Calculated properties

Ni2NbAl (Fm-3m)
functional: DFT-r2SCAN
magnetic moment: 0.00 μB per atom

V-Cu-Al compound VCu5Al2 (P4/mmm)
functional: DFT-r2SCAN
magnetic moment: 0.00 μB per atom

Ni2PtSi6 (nickel platinum silicide) (Immm)
functional: DFT-r2SCAN
magnetic moment: 0.00 μB per atom

Li2AgF4 (lithium silver fluoride) (C2/c)
functional: DFT-r2SCAN
magnetic moment: 0.00 μB per atom